First-principles data

crystal; space group; case; method; remark; result
rhombohedral GaZnAsS; R3m, no. 160; Co at the Zn position (Co_{Zn}); r²SCAN with HSE06 band edges; further charges may be stable; "zero-phonon transition energy for hole capture by the q = -1 defect 1.18 eV; E_rel (h⁺ capture at q = -1) 0.19 eV; mean energy of the phonons coupled to hole capture by a centre of charge -1 21 meV; lower-bound Huang-Rhys factor for capture of a hole by the defect with charge -1 8.8; classical NMP hole-capture barrier (initial charge state -1) 1.30 eV; peak emission energy Eem for hole capture at charge -1 (if radiative) 0.99 eV"
trigonal Fr3LuP2O8; P-3m1, no. 164; Zr at the Lu position (Zr_{Lu}); r²SCAN with HSE06 band edges; -; "zero-phonon transition energy for hole capture by the q = 0 defect 4.88 eV; mean energy of the phonons coupled to hole capture by a centre of charge 0 82 meV; peak emission energy Eem for hole capture at charge 0 (if radiative) 3.51 eV; spectral width of the emission at T = 300 K (h⁺ capture, initial q = 0) 0.82 eV"
triclinic Bi3SbO7; P-1, no. 2; Sb on the Bi site (Sb_{Bi}), site 2i at 0.26 0.5 0.88; r²SCAN with HSE06 band edges; further charges may be stable; "zero-phonon transition energy for electron capture by the q = +2 defect 2.03 eV; relaxation energy E_rel (electron capture, initial charge +2) 1.41 eV; mean phonon energy Eph for capture of an electron by the +2 charge state 45 meV; classical ΔEb for nonradiative electron capture at charge +2 0.07 eV"
orthorhombic ordered Mg0.75Zn0.25O; Pmmm, no. 47; O vacancy (V_{O}), site 2s at 0.5 0 0.24; r²SCAN with HSE06 band edges; further charges may be stable; "zero-phonon transition energy for electron capture by the q = +2 defect 2.53 eV; relaxation energy E_rel (electron capture, initial charge +2) 1.08 eV; mean phonon energy Eph for capture of an electron by the +2 charge state 59 meV; lower bound on the electron–phonon coupling strength (Huang–Rhys S) for electron capture at defect charge +2 18.4; classical ΔEb for nonradiative electron capture at charge +2 0.48 eV; Eem (radiative e⁻ capture, initial charge +2) 1.44 eV"
rhombohedral ordered Ga1.5Al0.5O3; R-3, no. 148; N at the O position (N_{O}), site 18f at 0.0 0.3 0.38; r²SCAN with HSE06 band edges; further charges may be stable; "zero-phonon transition energy for electron capture by the q = 0 defect 2.90 eV; relaxation energy E_rel (electron capture, initial charge 0) 1.18 eV; mean phonon energy Eph for capture of an electron by the 0 charge state 63 meV; lower bound on the electron–phonon coupling strength (Huang–Rhys S) for electron capture at defect charge 0 18.9; Eem (radiative e⁻ capture, initial charge 0) 1.72 eV"
orthorhombic-I HfO2; Pbca; Nb on Hf's site; HSE06; -; "zero-phonon transition energy for hole capture by the q = 0 defect 3.66 eV; E_rel (h⁺ capture at q = 0) 0.93 eV; mean energy of the phonons coupled to hole capture by a centre of charge 0 75 meV; lower-bound Huang-Rhys factor for capture of a hole by the defect with charge 0 12.4; classical NMP hole-capture barrier (initial charge state 0) 2.02 eV; peak emission energy Eem for hole capture at charge 0 (if radiative) 2.73 eV"
Ba3Lu4O9; R3; F on O's site, site 9b at 0.0 0.54 0.58; r²SCAN with HSE06 band edges; further charges may be stable; "zero-phonon transition energy for hole capture by the q = 0 defect 4.56 eV; E_rel (h⁺ capture at q = 0) 0.73 eV; mean energy of the phonons coupled to hole capture by a centre of charge 0 40 meV; lower-bound Huang-Rhys factor for capture of a hole by the defect with charge 0 18.2; classical NMP hole-capture barrier (initial charge state 0) 5.03 eV; peak emission energy Eem for hole capture at charge 0 (if radiative) 3.83 eV"
orthorhombic barium difluoride; Pnma, no. 62; F vacancy (V_{F}), site 4c at 0.47 0.25 0.83; r²SCAN with HSE06 band edges; -; "zero-phonon transition energy for hole capture by the q = 0 defect 6.75 eV; E_rel (h⁺ capture at q = 0) 1.17 eV; mean energy of the phonons coupled to hole capture by a centre of charge 0 28 meV; lower-bound Huang-Rhys factor for capture of a hole by the defect with charge 0 41.2; classical NMP hole-capture barrier (initial charge state 0) 6.64 eV; peak emission energy Eem for hole capture at charge 0 (if radiative) 5.58 eV"
BaBPO5; P3221; Ge on B's site; r²SCAN with HSE06 band edges; further charges may be stable; "zero-phonon transition energy for hole capture by the q = 0 defect 3.85 eV; E_rel (h⁺ capture at q = 0) 2.59 eV; mean energy of the phonons coupled to hole capture by a centre of charge 0 50 meV; lower-bound Huang-Rhys factor for capture of a hole by the defect with charge 0 52.1"
m-zirconium oxide; -; Ta at the Zr position (Ta_{Zr}); HSE06; further charges may be stable; "zero-phonon transition energy for hole capture by the q = 0 defect 4.57 eV; E_rel (h⁺ capture at q = 0) 0.84 eV; mean energy of the phonons coupled to hole capture by a centre of charge 0 81 meV; lower-bound Huang-Rhys factor for capture of a hole by the defect with charge 0 10.4; classical NMP hole-capture barrier (initial charge state 0) 4.11 eV; peak emission energy Eem for hole capture at charge 0 (if radiative) 3.72 eV"
BaSr2MgSi2O8; P-3m1; K on Ba's site; r²SCAN with HSE06 band edges; further charges may be stable; "zero-phonon transition energy for electron capture by the q = 0 defect 5.34 eV; relaxation energy E_rel (electron capture, initial charge 0) 1.53 eV; mean phonon energy Eph for capture of an electron by the 0 charge state 66 meV; lower bound on the electron–phonon coupling strength (Huang–Rhys S) for electron capture at defect charge 0 23.0; classical ΔEb for nonradiative electron capture at charge 0 2.37 eV; Eem (radiative e⁻ capture, initial charge 0) 3.81 eV"
triclinic La2Si2O7 (lanthanum pyrosilicate); P1, no. 1; native O interstitial (O_{i}); r²SCAN with HSE06 band edges; further charges may be stable; "zero-phonon transition energy for electron capture by the q = 0 defect 3.22 eV; classical ΔEb for nonradiative electron capture at charge 0 0.00 eV"
α-vanadia; Pmmn, no. 59; H at an interstitial site (H_{i}); r²SCAN+rVV10 with HSE06 band edges; -; "zero-phonon transition energy for hole capture by the q = 0 defect 2.45 eV; E_rel (h⁺ capture at q = 0) 0.31 eV; peak emission energy Eem for hole capture at charge 0 (if radiative) 2.15 eV; spectral width of the emission at T = 300 K (h⁺ capture, initial q = 0) 0.40 eV"
orthorhombic RbCdCl3 (rubidium cadmium trichloride); Pnma, no. 62; native Cd interstitial (Cd_{i}); r²SCAN+rVV10 with HSE06 band edges; further charges may be stable; "zero-phonon transition energy for hole capture by the q = 0 defect 3.04 eV; E_rel (h⁺ capture at q = 0) 1.09 eV; mean energy of the phonons coupled to hole capture by a centre of charge 0 23 meV; lower-bound Huang-Rhys factor for capture of a hole by the defect with charge 0 46.9; classical NMP hole-capture barrier (initial charge state 0) 0.87 eV; peak emission energy Eem for hole capture at charge 0 (if radiative) 1.95 eV"
monoclinic ZnCa5O6; C2/m, no. 12; native Zn interstitial (Zn_{i}); r²SCAN with HSE06 band edges; further charges may be stable; "zero-phonon transition energy for hole capture by the q = +1 defect 3.50 eV; E_rel (h⁺ capture at q = +1) 1.25 eV; mean energy of the phonons coupled to hole capture by a centre of charge +1 60 meV; lower-bound Huang-Rhys factor for capture of a hole by the defect with charge +1 20.7; peak emission energy Eem for hole capture at charge +1 (if radiative) 2.25 eV"
K2NiF4-type distrontium stannate; I4/mmm, no. 139; Sn on the Sr site (Sn_{Sr}); r²SCAN with HSE06 band edges; further charges may be stable; "zero-phonon transition energy for hole capture by the q = +1 defect 2.67 eV; E_rel (h⁺ capture at q = +1) 1.34 eV; mean energy of the phonons coupled to hole capture by a centre of charge +1 46 meV; lower-bound Huang-Rhys factor for capture of a hole by the defect with charge +1 29.0; classical NMP hole-capture barrier (initial charge state +1) 0.33 eV; peak emission energy Eem for hole capture at charge +1 (if radiative) 1.33 eV"
CaSn(BO3)2; R-3; Sn on Ca's site; r²SCAN with HSE06 band edges; further charges may be stable; "zero-phonon transition energy for electron capture by the q = +1 defect 3.03 eV; relaxation energy E_rel (electron capture, initial charge +1) 1.18 eV; mean phonon energy Eph for capture of an electron by the +1 charge state 66 meV; lower bound on the electron–phonon coupling strength (Huang–Rhys S) for electron capture at defect charge +1 17.9; classical ΔEb for nonradiative electron capture at charge +1 0.72 eV; Eem (radiative e⁻ capture, initial charge +1) 1.84 eV"
chalcopyrite CuBSe2; -; Se vacancy (V_{Se}); r²SCAN with HSE06 band edges; further charges may be stable; "zero-phonon transition energy for electron capture by the q = 0 defect 1.34 eV; relaxation energy E_rel (electron capture, initial charge 0) 0.17 eV; mean phonon energy Eph for capture of an electron by the 0 charge state 46 meV; lower bound on the electron–phonon coupling strength (Huang–Rhys S) for electron capture at defect charge 0 3.7; classical ΔEb for nonradiative electron capture at charge 0 2.03 eV; Eem (radiative e⁻ capture, initial charge 0) 1.17 eV"
LaSbS2Br2; P21/c; Eu on La's site, site 4e at 0.38 0.62 0.26; r²SCAN+rVV10 with HSE06 band edges; -; "zero-phonon transition energy for electron capture by the q = 0 defect 1.79 eV; relaxation energy E_rel (electron capture, initial charge 0) 0.23 eV; mean phonon energy Eph for capture of an electron by the 0 charge state 23 meV; lower bound on the electron–phonon coupling strength (Huang–Rhys S) for electron capture at defect charge 0 10.3; classical ΔEb for nonradiative electron capture at charge 0 2.57 eV; Eem (radiative e⁻ capture, initial charge 0) 1.55 eV"
KAsF6; R-3m; F vacancy; r²SCAN with HSE06 band edges; -; "zero-phonon transition energy for hole capture by the q = 0 defect 4.18 eV; E_rel (h⁺ capture at q = 0) 2.33 eV; mean energy of the phonons coupled to hole capture by a centre of charge 0 49 meV; lower-bound Huang-Rhys factor for capture of a hole by the defect with charge 0 47.9; classical NMP hole-capture barrier (initial charge state 0) 0.37 eV; peak emission energy Eem for hole capture at charge 0 (if radiative) 1.85 eV"
MgCd7Te8; F-43m; Te on Cd's site, site 4b at 0.5 0.5 0.5; r²SCAN+rVV10 with HSE06 band edges; -; "zero-phonon transition energy for electron capture by the q = +1 defect 1.15 eV; relaxation energy E_rel (electron capture, initial charge +1) 0.36 eV; mean phonon energy Eph for capture of an electron by the +1 charge state 14 meV; lower bound on the electron–phonon coupling strength (Huang–Rhys S) for electron capture at defect charge +1 25.5; classical ΔEb for nonradiative electron capture at charge +1 0.45 eV; Eem (radiative e⁻ capture, initial charge +1) 0.80 eV"
cubic TaBaF7; Pa-3, no. 205; Hf at the Ta position (Hf_{Ta}); r²SCAN with HSE06 band edges; -; "zero-phonon transition energy for electron capture by the q = 0 defect 6.14 eV; relaxation energy E_rel (electron capture, initial charge 0) 2.43 eV; mean phonon energy Eph for capture of an electron by the 0 charge state 48 meV; lower bound on the electron–phonon coupling strength (Huang–Rhys S) for electron capture at defect charge 0 50.1; Eem (radiative e⁻ capture, initial charge 0) 3.72 eV"
15R-ZnS; R3m; S vacancy, site 3a at 0 0 0.58; r²SCAN with HSE06 band edges; -; "zero-phonon transition energy for hole capture by the q = +1 defect 2.00 eV; E_rel (h⁺ capture at q = +1) 1.19 eV; mean energy of the phonons coupled to hole capture by a centre of charge +1 17 meV; lower-bound Huang-Rhys factor for capture of a hole by the defect with charge +1 70.0; classical NMP hole-capture barrier (initial charge state +1) 0.14 eV; peak emission energy Eem for hole capture at charge +1 (if radiative) 0.81 eV"
orthorhombic AlSr3As3; Cmce, no. 64; Al vacancy (V_{Al}); r²SCAN+rVV10 with HSE06 band edges; further charges may be stable; "zero-phonon transition energy for electron capture by the q = -2 defect 0.81 eV; relaxation energy E_rel (electron capture, initial charge -2) 0.14 eV; Eem (radiative e⁻ capture, initial charge -2) 0.66 eV; 300 K emission peak width (FWHM) for capture of a CBM electron by the -2 charge state 0.20 eV"
orthorhombic MgSr2Sb2; Cmc21, no. 36; Ni at the Mg position (Ni_{Mg}); r²SCAN+rVV10 with HSE06 band edges; -; "zero-phonon transition energy for hole capture by the q = -1 defect 0.74 eV; E_rel (h⁺ capture at q = -1) 0.15 eV; peak emission energy Eem for hole capture at charge -1 (if radiative) 0.59 eV; spectral width of the emission at T = 300 K (h⁺ capture, initial q = -1) 0.21 eV"
orthorhombic ordered Mg0.5Zn0.5Se; Pna21, no. 33; Ni at the Mg position (Ni_{Mg}); r²SCAN+rVV10 with HSE06 band edges; further charges may be stable; "zero-phonon transition energy for hole capture by the q = -1 defect 2.24 eV; E_rel (h⁺ capture at q = -1) 0.21 eV; mean energy of the phonons coupled to hole capture by a centre of charge -1 27 meV; lower-bound Huang-Rhys factor for capture of a hole by the defect with charge -1 7.9; classical NMP hole-capture barrier (initial charge state -1) 4.82 eV; peak emission energy Eem for hole capture at charge -1 (if radiative) 2.03 eV"
tetragonal BaZrO3 (barium zirconium oxide); I4/mcm, no. 140; N at the O position (N_{O}), site 4a at 0 0 0.25; r²SCAN with HSE06 band edges; -; "zero-phonon transition energy for electron capture by the q = 0 defect 2.80 eV; relaxation energy E_rel (electron capture, initial charge 0) 1.25 eV; mean phonon energy Eph for capture of an electron by the 0 charge state 51 meV; Eem (radiative e⁻ capture, initial charge 0) 1.55 eV"
rhombohedral SmRbO2; R-3m, no. 166; Eu at the Sm position (Eu_{Sm}); r²SCAN with HSE06 band edges; -; "zero-phonon transition energy for hole capture by the q = -1 defect 3.74 eV; E_rel (h⁺ capture at q = -1) 0.92 eV; mean energy of the phonons coupled to hole capture by a centre of charge -1 50 meV; lower-bound Huang-Rhys factor for capture of a hole by the defect with charge -1 18.3; classical NMP hole-capture barrier (initial charge state -1) 2.17 eV; peak emission energy Eem for hole capture at charge -1 (if radiative) 2.82 eV"
ZnGaON; Pca21; O vacancy; r²SCAN with HSE06 band edges; further charges may be stable; "zero-phonon transition energy for hole capture by the q = +1 defect 1.35 eV; E_rel (h⁺ capture at q = +1) 0.96 eV; mean energy of the phonons coupled to hole capture by a centre of charge +1 30 meV; lower-bound Huang-Rhys factor for capture of a hole by the defect with charge +1 32.1; classical NMP hole-capture barrier (initial charge state +1) 0.04 eV"
orthorhombic Ag2GeTe2S; Cmc21, no. 36; H at an interstitial site (H_{i}); r²SCAN+rVV10 with HSE06 band edges; -; "zero-phonon transition energy for hole capture by the q = 0 defect 0.43 eV; classical NMP hole-capture barrier (initial charge state 0) 0.01 eV"
corundum-type Nb2Mg4O9; -; Al at the Mg position (Al_{Mg}), site 4d at 1/3 2/3 0.31; r²SCAN with HSE06 band edges; further charges may be stable; "zero-phonon transition energy for hole capture by the q = 0 defect 4.25 eV; E_rel (h⁺ capture at q = 0) 1.06 eV; mean energy of the phonons coupled to hole capture by a centre of charge 0 73 meV; lower-bound Huang-Rhys factor for capture of a hole by the defect with charge 0 14.5; classical NMP hole-capture barrier (initial charge state 0) 2.41 eV; peak emission energy Eem for hole capture at charge 0 (if radiative) 3.19 eV"
gamma-calcium orthosilicate; Pnma, no. 62; native O interstitial (O_{i}); r²SCAN with HSE06 band edges; -; "zero-phonon transition energy for electron capture by the q = 0 defect 3.33 eV; relaxation energy E_rel (electron capture, initial charge 0) 3.68 eV"